{"compound": "Mo₂In₇C", "space_group": "P3̄m1, No. 164", "method": "r2SCAN", "unit cell volume [Å³]": 211.5, "number of atoms in the cell": 10, "volume per atom [Å³]": 21.15}
{"compound": "RbRhH3", "space_group": "Pm-3m", "method": "r2SCAN", "conventional cell volume [Å³]": 55.90, "number of formula units Z": 1, "volume per atom [Å³]": 11.18}
{"compound": "RbTaN₂", "space_group": "R3̄m, No. 166", "method": "PBEsol", "cell volume V (hexagonal axes, Z = 3) [Å³]": 170.9}
{"compound": "BaSrLa₂Au₄Sn₄", "space_group": "C2/m, No. 12", "method": "WC", "unit cell volume [Å³]": 654.0, "number of formula units Z": 2, "volume per atom [Å³]": 27.25}
{"compound": "2-MnP₄", "method": "HSEsol", "conventional cell volume (10 atoms) [Å³]": 139.5, "volume per atom [Å³]": 13.95}
{"compound": "ZrIr₂Ni", "space_group": "P4/mmm, No. 123", "method": "HSE12s", "cell volume [Å³]": 57.82, "number of formula units Z": 1}
{"compound": "LiBiS₂", "space_group": "R3̄m, No. 166", "method": "PBEsol", "unit-cell volume (hexagonal axes) [Å³]": 328.9, "number of formula units Z": 3}
{"compound": "C₁₀H₅ClSe₃", "space_group": "P1̄, No. 2", "method": "HSE06+D3", "volume of the conventional unit cell (38 atoms) [Å³]": 565.1, "volume per atom [Å³]": 14.87}
{"compound": "Cr₄AgCdSe₈", "space_group": "F4̄3m, No. 216", "method": "r2SCAN", "unit cell volume [Å³]": 1241, "number of atoms in the cell": 56}
{"compound": "Rb₂NaLiZn₂Se₄", "space_group": "C222, No. 21", "method": "PET-OMat-S (machine-learned potential)", "unit cell volume (20 atoms) [Å³]": 533.5}
{"compound": "In₄AsP₃", "space_group": "Amm2, No. 38", "method": "r2SCAN", "unit cell volume [Å³]": 422.4, "number of formula units Z": 2}
{"compound": "SrSCl", "space_group": "C2/m, No. 12", "method": "r2SCAN+U", "unit cell volume [Å³]": 379.3, "number of formula units Z": 4}